At the vdW-DF3-opt2 level, Tl₂Ge₅S₆ (space group P2₁, No. 4) shows a unit cell volume (26 atoms) of 590.5 Å³ and a volume per atom of 22.71 Å³.

At the DFT (r2SCAN) level, NaY(SO₄)₂ (space group P2₁/m, No. 11) shows a unit-cell volume of 304.6 Å³, a number of atoms in the cell of 24 and a volume per atom of 12.69 Å³.

According to DFT (r2SCAN), MgZn₄SeS₂Te₂ (space group Cm, No. 8) has a volume of the conventional unit cell (20 atoms) of 486.1 Å³.

At the DFT (r2SCAN) level, Ni₅RuRh₄ (space group C2/m, No. 12) shows a volume of the conventional unit cell of 247.0 Å³ and a number of atoms in the cell of 20.